Calculated properties

Pb3GeSn2S2Se4 [Amm2, No. 38] by r2SCAN → average nearest-neighbor distance around Ge (CN = 6) 2.961 Å